Within GGA-PBEsol, BiPO₄ (I4₁/amd) is found to have a cell volume V of 313.2 Å³, a number of atoms in the cell of 24 and a volume per atom of 13.05 Å³.
Within r2SCAN+D3(BJ), Ta3VS10 (Pm) is found to have a cell volume V of 376.4 Å³, a number of formula units Z of 1 and a volume per atom of 26.89 Å³.
Within GGA-PBEsol, MoSi₂C₃ (P3m1) is found to have a cell volume V (12 atoms) of 132.7 Å³.
Within r²SCAN, TmIr₂Zn₄ (P4₂/mnm) is found to have a cell volume V (Z = 2) of 226.9 Å³.